DFT results

Within r2SCAN+rVV10, K4PtTe2 (space group R-3m) is found to have a net moment per formula unit of 0.00 μB.
triclinic TaI₃Br₂ (space group P1̄, no. 2) was studied in r2SCAN+rVV10, where its net moment per formula unit equals 0.00 μB.
Within r²SCAN, monoclinic LiZnGe₃N₅ (space group P2₁, no. 4) is found to have a net moment per formula unit of 0.00 μB.
Within r2SCAN+rVV10, orthorhombic Li₃BiMg₂O₆ (space group Fddd, no. 70) is found to have a net moment per formula unit of 0.00 μB.